SrGe2 (strontium digermanide) (P6/mmm, hexagonal) by RPBE -> cell volume 82.98 Å³, number of atoms in the cell 3, volume per atom 27.66 Å³
RuMo (P-6m2, hexagonal) by DFT (PBEsol) -> cell volume V 28.55 Å³, number of atoms in the cell 2, volume per atom 14.28 Å³
L21 GaFeCo2 by PBE+D3 -> volume of the conventional unit cell 181.6 Å³, number of atoms in the cell 16, volume per atom 11.35 Å³
Cd2C3 (C2/m, monoclinic) by PET-OMat-S (machine-learned potential) (remark: doubtful) -> volume of the unit cell (10 atoms) 156.0 Å³
Fe3CrHf2 (R-3m, rhombohedral) by r2SCAN meta-GGA -> cell volume (hexagonal axes) 261.0 Å³, number of atoms in the cell 18
AgCu (P4/nmm) by PET-OMat-S (machine-learned potential) -> cell volume V 59.24 Å³, number of atoms in the cell 4
Fe2Ti3N2 (I4/mmm, tetragonal) by r2SCAN meta-GGA -> unit cell volume 152.9 Å³, number of formula units Z 2
ScZnSe (P4/nmm, tetragonal) by r2SCAN meta-GGA -> unit-cell volume 116.6 Å³, number of formula units Z 2
wurtzite GaN (P63mc) by AM05 -> unit-cell volume (4 atoms) 45.96 Å³
Al2AuZr (P4/mmm, tetragonal) by optB88-vdW -> unit cell volume 71.30 Å³, number of formula units Z 1
ZnIrPt2 (Cmmm, orthorhombic) by DFT (PBEsol) -> volume of the conventional unit cell (Z = 2) 114.4 Å³
V3SiC (Cmcm, orthorhombic) by r2SCAN meta-GGA -> unit-cell volume (Z = 4) 229.0 Å³, volume per atom 11.45 Å³
AgSbTe3 (C2, monoclinic) by r²SCAN+rVV10 -> cell volume 1205 Å³, number of atoms in the cell 40, volume per atom 30.13 Å³
AlYI4 (C2/m, monoclinic) by r²SCAN+rVV10 -> unit-cell volume 480.7 Å³, number of formula units Z 2, volume per atom 40.06 Å³
Sn2Cu2ScCa (P-3m1, trigonal) by r2SCAN meta-GGA -> cell volume (Z = 1) 127.0 Å³
TaW5 (P4/mmm, tetragonal) by PET-MAD-S 1.6 (machine-learned potential) -> unit cell volume 97.42 Å³, number of atoms in the cell 6
PbAl47Si16 (I4/mmm, tetragonal) by DFT (PBEsol) -> volume of the unit cell (128 atoms) 2033 Å³
CuLa2SbS5 (Ima2, orthorhombic) by r2SCAN meta-GGA -> conventional cell volume 779.8 Å³, number of atoms in the cell 36, volume per atom 21.66 Å³
Na4O6 (I-4m2, tetragonal) by r2SCAN meta-GGA -> cell volume V 261.4 Å³, number of formula units Z 2
RbAg2VS4 (Ama2) by r²SCAN+rVV10 -> conventional cell volume (32 atoms) 812.5 Å³
Sc4Pd4SnPb (P4/mnc) by DFT (PBEsol) -> cell volume V 375.2 Å³, number of atoms in the cell 20
Ir2HfSc (Fm-3m, cubic) by AM05+SOC -> unit cell volume (Z = 4) 266.1 Å³
SnPdZr (Pnma, orthorhombic) by r2SCAN meta-GGA -> volume of the conventional unit cell 237.7 Å³, number of formula units Z 4
Ge3Si (P6_3mc, hexagonal) by DFT (PBEsol) -> unit-cell volume (8 atoms) 177.1 Å³
GaBi3O (Pm-3m, cubic) by DFT (PBEsol) -> cell volume V (Z = 1) 119.1 Å³, volume per atom 23.82 Å³
Ru7Ge3Si (P-6m2) by r2SCAN meta-GGA -> cell volume V 162.5 Å³, number of atoms in the cell 11, volume per atom 14.77 Å³
WMnCaO6 (P312, trigonal) by BEEF-vdW -> unit-cell volume 115.3 Å³, number of formula units Z 1
Tc2CoCdO6 (Pmc2_1, orthorhombic) by r²SCAN+U -> unit cell volume 218.2 Å³, number of atoms in the cell 20
hexagonal tungsten disilicide (P6_222, hexagonal) by SCAN -> volume of the unit cell 118.7 Å³, number of formula units Z 3
YNb2Ni2 (I4/mmm) by r²SCAN+rVV10 -> cell volume 176.6 Å³, number of formula units Z 2
tetragonal perovskite potassium niobate by PET-OMat-S (machine-learned potential) -> unit-cell volume 68.55 Å³, number of atoms in the cell 5
MgTiAu2 (P63/mmc) by r²SCAN+SOC -> volume of the unit cell (Z = 2) 142.8 Å³